With r²SCAN+rVV10, we obtain for potassium cadmium trichloride [Pnma] a unit-cell volume of 501.0 Å³ and a number of atoms in the cell of 20.
With r²SCAN+U, we obtain for CuFeRu2O6 [C2/m] a unit-cell volume of 445.6 Å³, a number of atoms in the cell of 40 and a volume per atom of 11.14 Å³.
With r²SCAN, we obtain for ordered Ag2HgSnSe1.5S2.5 [P1] a unit-cell volume of 415.4 Å³, a number of atoms in the cell of 16 and a volume per atom of 25.96 Å³.
With r²SCAN+rVV10, we obtain for Rb2ZrBr6 [Fm-3m] a volume of the conventional unit cell (Z = 4) of 1189 Å³.
With r²SCAN, we obtain for Ti3Sn intermetallic [Pm-3m] a conventional cell volume (4 atoms) of 71.70 Å³ and a volume per atom of 17.93 Å³.
With SCAN+rVV10, we obtain for Ag2BInSe4 [I-4] a cell volume of 368.0 Å³ and a number of atoms in the cell of 16.
With PET-OMat-S (machine-learned potential), we obtain for PdAuZn2Ge2 (palladium gold zinc germanide) [R3m] a conventional cell volume (hexagonal axes, Z = 3) of 336.7 Å³.
Calculations on CuFe2CrS5 [Pm] with r²SCAN yield a unit cell volume (18 atoms) of 337.1 Å³.
With r²SCAN+rVV10, we obtain for I-copper tungsten sulfide a cell volume (Z = 2) of 294.3 Å³ and a volume per atom of 21.02 Å³.
Calculations on ordered Sr2In0.5Ga2.5Si [Imm2] with optB88-vdW yield a unit cell volume of 631.3 Å³ and a number of atoms in the cell of 24.
With BLYP, we obtain for Pb2NbSnO6 [P4/mmm] a cell volume of 150.2 Å³ and a number of atoms in the cell of 10.
With PBE, we obtain for ordered Ge2.5Si0.5N4 [F-43m] a unit-cell volume (56 atoms) of 556.4 Å³.
With PBE, we obtain for MgCoSn2H6 [Amm2] a unit cell volume (Z = 2) of 234.2 Å³ and a volume per atom of 11.71 Å³.
Calculations on InW3O6 (indium tungsten oxide) [P-1] with r²SCAN yield a unit cell volume (Z = 2) of 296.6 Å³ and a volume per atom of 14.83 Å³.
Calculations on Ba3Zn2As4 (barium zinc arsenide) [C2/m] with MACE-MPA-0 (machine-learned potential) yield a unit cell volume of 516.5 Å³ and a number of formula units Z of 2.
With r²SCAN, we obtain for BaLaFe2O5 [P4/mmm] a unit cell volume (9 atoms) of 120.7 Å³ and a volume per atom of 13.41 Å³.
With PBEsol, we obtain for FeCoNi intermetallic [I4mm] a unit cell volume of 63.92 Å³ and a number of atoms in the cell of 6.
Calculations on β-GaNi with r²SCAN yield a unit-cell volume of 23.84 Å³ and a number of atoms in the cell of 2.
Calculations on TiMnH [Pmma] with r²SCAN yield a conventional cell volume (Z = 4) of 127.4 Å³ and a volume per atom of 10.62 Å³.
With PBEsol, we obtain for Ti2RuAl intermetallic [Fm-3m] a unit cell volume of 238.1 Å³ and a number of atoms in the cell of 16.
Calculations on Na2PdBr6 (sodium palladium bromide) [I4/m] with r²SCAN+rVV10 yield a unit cell volume (18 atoms) of 506.7 Å³ and a volume per atom of 28.15 Å³.
With SCAN, we obtain for Sn4As3 (tin arsenide) [R-3m] a cell volume V (hexagonal axes, Z = 3) of 527.9 Å³.
With r²SCAN, we obtain for PtAu [R-3m] a unit-cell volume (hexagonal axes, Z = 3) of 98.05 Å³.
With r²SCAN, we obtain for Ca2Pd4In3 [C2/m] a volume of the unit cell (18 atoms) of 390.6 Å³.
Calculations on Sr3Au2In7 intermetallic [C2/m] with r²SCAN yield a unit cell volume (24 atoms) of 639.4 Å³.
Calculations on ScNbFeB2 (scandium niobium iron boride) [Cmmm] with r²SCAN yield a cell volume (Z = 4) of 233.0 Å³ and a volume per atom of 11.65 Å³.
With r²SCAN, we obtain for zircon-type terbium chromate(V) a cell volume V of 318.7 Å³, a number of atoms in the cell of 24 and a volume per atom of 13.28 Å³.
Calculations on Al3As2BP2 [Cmm2] with LDA yield a volume of the unit cell (16 atoms) of 299.9 Å³.
With PBEsol, we obtain for Ni3O4 [Fd-3m] a volume of the conventional unit cell (56 atoms) of 514.3 Å³.
Calculations on Nb5Sn [Cmmm] with MACE-MPA-0 (machine-learned potential) yield a unit cell volume (12 atoms) of 224.4 Å³ and a volume per atom of 18.70 Å³.
Calculations on RbInI2 (rubidium indium iodide) [R-3m] with r²SCAN+rVV10 yield a conventional cell volume (hexagonal axes, 12 atoms) of 540.6 Å³ and a volume per atom of 45.05 Å³.
With r²SCAN+rVV10, we obtain for As2La6Se3Sn [C2/m] a volume of the conventional unit cell of 717.1 Å³, a number of atoms in the cell of 24 and a volume per atom of 29.88 Å³.